First-principles data

We ran DD-r²SCANH with spin-orbit coupling on CsTaMoO<sub>6</sub> [Cc, #9] and found that its calculated VBM–CBM gap is 4.88 eV.
When Mg<sub>2</sub>Cd<sub>3</sub>Pb<sub>4</sub> [P4/nmm, #129] is calculated with r2SCAN meta-GGA, the calculated VBM–CBM gap is 0.00 eV.